Task: estimate the r²SCAN+U result for SmMn(SeO3)2Cl [P-1] (temp. 300 K).
Answer: lattice thermal conductivity within one 100 nm grain (a) 1.4 W/(m K), lattice thermal conductivity within one 100 nm grain (b) 1.2 W/(m K) and lattice thermal conductivity within one 100 nm grain (c) 1.3 W/(m K)

Q: What does DFT-r2SCAN give for SrSi2O5 [Cmce] (temp. 600 K)?
A: The lattice thermal conductivity within one 100 nm grain (a) is 4.2 W/(m K), the lattice thermal conductivity within one 100 nm grain (b) is 3.1 W/(m K) and the lattice thermal conductivity within one 100 nm grain (c) is 1.6 W/(m K).